compound, symmetry, system, functional, remark, formation enthalpy [eV atom⁻¹]
Ni5Sc4Y, P4/mmm, -, r2SCAN, -, -0.43
Zn2LaCsCl8, R-3, -, r²SCAN+rVV10, -, -2.04
ScLaP, I4/mmm, -, HSE06, doubtful: it includes the strain energy of another functional's geometry, -1.17
Mg6Pd2Zn, P-3m1, -, r2SCAN, -, -0.35
Fe2EuBaO5, P4/mmm, -, r²SCAN+U, -, -2.45
Al6Ta18C13, P-62m, treated as non-magnetic, r2SCAN, -, -0.60
InPdMg5, P4/mmm, -, HSE06, doubtful: it includes the strain energy of another functional's geometry, -0.34
Pd3CoNa4O8, C2/m, -, r²SCAN+U, -, -1.18